SiCH6Br2 in #8 by r2SCAN+D4 => unit-cell volume 308.6 Å³, number of formula units Z 2, volume per atom 15.43 Å³
Li5Sn in Cmcm by r2SCAN meta-GGA => volume of the conventional unit cell 425.0 Å³, number of atoms in the cell 24, volume per atom 17.71 Å³
Zr$_{2}$WNi in P4/mmm by HSE06 hybrid DFT => unit-cell volume 70.30 Å³, number of atoms in the cell 4
RuPt in Pmma by BEEF-vdW => conventional cell volume (4 atoms) 59.63 Å³
PdAuPb4 in I422 by DFT (PBE) => conventional cell volume 307.2 Å³, number of atoms in the cell 12
SnSi$_{3}$Ge$_{3}$C in Cm by PET-OMAD-S (machine-learned potential) => cell volume 309.4 Å³, number of atoms in the cell 16
CaCd3F8 in Pm-3m by r2SCAN meta-GGA => unit cell volume 157.7 Å³, number of atoms in the cell 12
Fe$_{5}$Al$_{2}$ in R-3m by DFT (PBEsol) => unit cell volume (hexagonal axes) 242.8 Å³, number of formula units Z 3
InGaSeTe in P3m1 by HSE06+D3 => cell volume (4 atoms) 122.0 Å³
ZrSi$_{2}$ in Cmcm by vdW-DF-cx => unit cell volume 198.2 Å³, number of atoms in the cell 12
CoPd$_{2}$Ni$_{6}$ in C2/m by SevenNet-0 (machine-learned potential) => volume of the unit cell 214.1 Å³, number of formula units Z 2
Hf3GeO8 in I-42m by r2SCANh => unit cell volume (24 atoms) 257.8 Å³, volume per atom 10.74 Å³
Cs$_{2}$CdPb in Cmcm by DFT (PBEsol) => volume of the conventional unit cell 726.6 Å³, number of formula units Z 4
LiZnN in Pnma by r2SCAN meta-GGA => conventional cell volume 117.4 Å³, number of atoms in the cell 12
Mg$_{2}$SiGeO$_{6}$ in R3 by DFT (PBE) => cell volume V (hexagonal axes, 30 atoms) 287.3 Å³
In$_{5}$N$_{2}$Sb$_{3}$ in I-4m2 by LAK => unit cell volume 550.8 Å³, number of formula units Z 2
La$_{6}$UO$_{12}$ in R-3 by r2SCAN meta-GGA => volume of the unit cell (hexagonal axes) 950.2 Å³, number of formula units Z 3
Ba$_{2}$HgB$_{2}$O$_{6}$ in R-3m by DFT (PBEsol) => unit cell volume (hexagonal axes) 459.1 Å³, number of formula units Z 3
Hf$_{2}$TaSi$_{2}$Ge in Cmmm by HSE06 hybrid DFT => conventional cell volume 206.5 Å³, number of formula units Z 2
1T-TaS$_{2}$ by r2SCAN+D3(BJ) => volume of the unit cell (3 atoms) 58.01 Å³
Al$_{4}$BSb$_{5}$ in R3m by PET-MAD-S 1.6 (machine-learned potential) => conventional cell volume (hexagonal axes) 817.2 Å³, number of formula units Z 3
RbKGa$_{3}$ in I4/mmm by r2SCAN meta-GGA => unit cell volume (Z = 4) 569.6 Å³, volume per atom 28.48 Å³
Zn9GeS10 in C2221 by r2SCAN meta-GGA => conventional cell volume 1598 Å³, number of formula units Z 4
KNbO$_{2}$ in R3m by r2SCAN meta-GGA => unit cell volume (hexagonal axes) 152.3 Å³, number of formula units Z 3
SiPdGe in Pnma by PET-OMat-S (machine-learned potential) => volume of the unit cell (12 atoms) 208.9 Å³
MgZr2Co2 in Immm by r2SCAN meta-GGA => unit cell volume 169.4 Å³, number of atoms in the cell 10, volume per atom 16.94 Å³
YScNb$_{2}$O$_{8}$ in P2 by DFT (PBEsol) => cell volume V (12 atoms) 138.7 Å³
CsLi3Y2S5 in Cmcm by r2SCAN meta-GGA => volume of the unit cell (44 atoms) 998.4 Å³
In$_{3}$GaSe$_{4}$ in Pm by optB88-vdW => volume of the unit cell 235.1 Å³, number of atoms in the cell 8, volume per atom 29.39 Å³
L12 CrPt3 in Pm-3m by PET-OMATPES (a learned potential that was trained on r2SCAN), at its own relaxed structure and not DFT's => unit cell volume (4 atoms) 59.16 Å³
1T-PtSSe by optB88-vdW (remark: doubtful: it relaxed to a cell whose proportions differ from the given one's by over 8%) => unit-cell volume (Z = 1) 61.49 Å³, volume per atom 20.50 Å³
Ti$_{7}$Ge in Pma2 by r2SCAN meta-GGA => volume of the unit cell (80 atoms) 1356 Å³